## TbCe3Rb4S8 [R-3m]
r²SCAN+rVV10 shifted to the HSE06 gap results
n(E ⊥ c) at 589 nm: 2.10
refractive index n in the crystallographic c direction at λ = 589 nm: 1.99